formula, space group, theory, result
monoclinic Pb2Sn4ZnHgSe8, "C2/m, no. 12", PET-OMat-S (machine-learned potential), unit cell volume (32 atoms) 863.9 Å³
orthorhombic InTa3O9, "Pnma, no. 62", r²SCAN, unit cell volume (52 atoms) 590.2 Å³
Y3Si4, Cmcm, r²SCAN, volume of the conventional unit cell (28 atoms) 576.2 Å³
triclinic Bi2FeO5, "P1, no. 1", r2SCAN+U+rVV10, unit cell volume 627.8 Å³; number of formula units Z 6; volume per atom 13.08 Å³
cubic Ta3SiGe4, "P-43m, no. 215", PET-OMat-S (machine-learned potential), unit cell volume (8 atoms) 196.6 Å³
cubic MgHg3S4, "P-43m, no. 215", LDA, cell volume V (8 atoms) 191.3 Å³
orthorhombic OsBe2B2, "Imm2, no. 44", PBE, cell volume V 84.20 Å³; number of formula units Z 2
rhombohedral PbTi2SnO6, "R32, no. 155", PBE, "unit cell volume (hexagonal axes, Z = 3) 371.2 Å³"
orthorhombic LaZnInGa2, "Imm2, no. 44", PBEsol, volume of the unit cell (Z = 2) 208.9 Å³
rhombohedral SrLa3Pt8, "R3m, no. 160", r²SCAN, "unit cell volume (hexagonal axes, Z = 3) 717.5 Å³"
monoclinic Sc3Sb2Se, "C2/m, no. 12", r²SCAN, unit cell volume 570.0 Å³; number of atoms in the cell 24
TiNF, Imma, HSE06, conventional cell volume 151.1 Å³; number of formula units Z 4; volume per atom 12.59 Å³
cubic PdNi, "Pm-3m, no. 221", MACE-MPA-0 (machine-learned potential), volume of the unit cell (2 atoms) 26.71 Å³
monoclinic PbSnSeTe, "P2/m, no. 10", MACE-MPA-0 (machine-learned potential), cell volume (8 atoms) 253.7 Å³; volume per atom 31.71 Å³
tetragonal Ga4SnBi2Se, "I-42m, no. 121", SevenNet-l3i5+D3(BJ) (machine-learned potential), unit cell volume (16 atoms) 474.2 Å³
lithiowodginite (LiTa3O8), -, HSE06, unit cell volume 551.5 Å³; number of atoms in the cell 48